| formula | symmetry | method | result |
|---|---|---|---|
| monoclinic In<sub>2</sub>Se<sub>5</sub> | C2/m | r2SCAN+rVV10 | average Bader charge of In 1.11 e; average Bader charge of Se -0.45 e |
| 6R-CaGe2 | R-3m | DFT (r2SCAN) | Re(ε) at 633 nm 20; imaginary part of the dielectric constant at a wavelength of 633 nm 13 |
| orthorhombic CuGePS | Pca2<sub>1</sub> | r2SCAN+rVV10 with independent particles and HSE06's gap | variation of the optical absorption onset with polarisation 0.23 eV; electronic contribution to the relative permittivity at the independent-particle level 10.38; photovoltaic efficiency limit for an absorber thickness of 500 nm 17.2 %; optical absorption coefficient α at 589 nm 5.28 per μm |
| C18H15ClN2 | P-1 | r2SCAN+rVV10 | mean atoms-in-molecules (AIM) basin volume for C 10.2 Å³; mean atoms-in-molecules (AIM) basin volume for H 6.9 Å³; mean atoms-in-molecules (AIM) basin volume for N 16.5 Å³; mean atoms-in-molecules (AIM) basin volume for Cl 30.3 Å³ |